* PbTiO3 [C2/c], chlorine-for-oxygen substitution (ClO), site 8f at 0.14 0.22 0.85, in the growth that favours it most: r2SCAN with HSE06 band edges formation energy at the VBM for charge state +1 -1.42 eV, formation energy at the VBM for charge state 0 1.68 eV, formation energy at the VBM for charge state -1 5.25 eV